PET-OMat-S (machine-learned potential) predicts that AlKSi in F-43m has a volume of 25.8 Å3/atom.

HSE gives ZnKP in P63/mmc a theoretical minimum direct band gap of 1.67 eV.